First-principles data

Nd2CoPtO6 (space group P2_1/c, No. 14) by r2SCAN+U (remark: 4f levels left out; 4f moments left out) => band gap pressure coefficient 6.8 meV/GPa, calculated bandgap volume deformation potential α_V -1.23 eV, calculated volume deformation potential of the minimum direct band gap -2.54 eV, logarithmic volume derivative of the magnetic moment 0.08, bulk modulus 180 GPa
Cu2HgGeS4(110) [I-42m]/MgO(100) [Fm-3m] interface by r2SCAN+rVV10 => ideal work of separation 0.36 J/m^2, shortest interatomic distance across the interface 1.96 Å, interface dipole Δ 0.96 eV